First-principles data

Task: estimate the r²SCAN+rVV10 result for Cr2OSe2 (I4/mmm).
Answer: largest atomic magnetic moment 2.32 μB, saturation magnetisation μ_0M_s 0.00 T and ferromagnetic stabilization energy relative to the lowest competing magnetic order -264.6 meV per magnetic atom

Q: What does HSE06 give for CsMnCrTe2 (I-4m2)?
A: The calculated smallest direct band-gap energy Eg,dir is 1.60 eV.

Task: estimate the PBEsol result for sulvanite copper niobium selenide (P-43m).
Answer: me* 1.05 m0

Task: estimate the r²SCAN+rVV10 result for ScBr2Cl (C2/m).
Answer: volume per atom 29.0 Å3/atom